| formula | symmetry | case | lab value | theory | remark | result |
|---|---|---|---|---|---|---|
| amorphous Si0.68Mg0.32O0.705N0.65 | - | - | - | r2SCAN+rVV10 | a learned potential made the glass; this method failed its lab check; its conductivities tend to be low | harmonic Allen-Feldman heat conductivity at 300 K 1.20 W/m·K; thermal diffusivity (300 K) 0.547 mm²/s |
| NiCuTe(110) slab | F-43m | 4.1 Å thin film | - | DFT-HSE06 | doubtful: it includes the strain energy of another functional's geometry | surface energy 0.8 J/m^2 |
| Pt2AgAu5 | I4/mmm | -1% strain applied along the [110] axis | - | PET-OMAD-S (machine-learned potential) | - | E_strain 0.261 meV atom⁻¹; stress along the uniaxial loading direction (positive for tension) -0.513 GPa |
| Na2MgSiO4 | Pna21 | - | - | DFT-r2SCAN | - | principal component of the electric field gradient at the magnesium site -0.40 ×10²¹ V/m²; EFG asymmetry parameter η at the Mg site 0.72; modulus of the magnesium nuclear quadrupole coupling e²Qq/h 1.91 MHz; highest-frequency Mg NQR line 0.528 MHz; principal component of the electric field gradient at the silicon site 0.28 ×10²¹ V/m²; EFG asymmetry parameter η at the Si site 0.83 |
| Sr2YCu2AlO7 | Ima2 | 600 K | - | DFT-r2SCAN | - | median mean free path (MFP) of heat-conducting phonons 2.5 nm; median vg (heat carriers) 2.8 km s⁻¹; median relaxation time of heat-carrying phonons 1.2 ps |
| CsK2Mo3F12 | R-3m | - | - | r2SCAN+U | - | NN Mo–F separation 2.02 Å; NN K–F separation 2.54 Å; NN Cs–F separation 2.96 Å |
| Fe2Al | Cmcm | - | - | DFT-r2SCAN | - | absorption cross section per unit volume of a small sphere in water from 400 to 700 nm 20 μm²/μm³; absorption cross section per unit volume of a small sphere in water from 700 to 1350 nm 5.9 μm²/μm³ |
| TiSb3C8N8H20F24 | P1 | - | - | r2SCAN+rVV10 | - | formation energy per atom -1.3 eV/atom |
| Ag2BeGeS4 | I-4 | S antisite on the Ge site | - | r2SCAN with HSE06 band edges | - | transition level ε(+2/+1) measured from the VBM 0.17 eV; transition level ε(+2/+1) measured down from the CBM 2.49 eV; transition level ε(+1/0) measured from the VBM 0.96 eV; transition level ε(+1/0) measured down from the CBM 1.70 eV; transition level ε(0/−1) measured from the VBM 1.31 eV; transition level ε(0/−1) measured down from the CBM 1.35 eV |
| YScPdAg | F-43m | - | - | DFT-r2SCAN | - | average atomic basin volume of yttrium from Bader analysis 15.4 Å^3; average atomic basin volume of scandium from Bader analysis 12.4 Å^3; average atomic basin volume of palladium from Bader analysis 28.6 Å^3; average atomic basin volume of silver from Bader analysis 26.6 Å^3 |
| Rb2CdP2O7 | P21/c | - | - | DFT-r2SCAN | - | vib. free energy (50 K) 77 meV atom⁻¹; vib. free energy (100 K) 73 meV atom⁻¹; vib. free energy (200 K) 59 meV atom⁻¹; vib. free energy (298 K) 37 meV atom⁻¹; vib. free energy (600 K) -62 meV atom⁻¹; vib. free energy (1000 K) -247 meV atom⁻¹ |
| Ba3InS4Cl | I4/mcm | on the r2SCAN+rVV10 structure | - | G₀W₀@HSE06 | - | computed direct gap Eg^dir 4.87 eV |
| LiMgIrO4 | Imma | - | - | DFT-r2SCAN | - | Néel point 91 K; mean-field transition temperature TMF 122 K; Curie–Weiss temperature -49 K; magnon bandwidth 48 meV; maximum magnon velocity v_max 14 km s⁻¹; lowest magnon velocity 7.3 km s⁻¹ |
| AsSBr | P21/c | - | AsSBr (phase not stated): band gap 2.5 eV (temperature dependence of conductivity) | DFT-HSE06 | - | computed direct gap Eg^dir 2.92 eV; computed electronic band gap Eg with SOC included 2.76 eV |
| C8H2Cl4O4 | C2/m | at 3 gigapascals | - | BEEF-vdW | - | computed Eg (direct) 3.516 eV |
| SrPdBr4 | I-4m2 | - | - | r2SCAN+rVV10 | - | modulus of the bromine nuclear quadrupole coupling e²Qq/h 270 MHz; highest-frequency Br NQR line 144 MHz |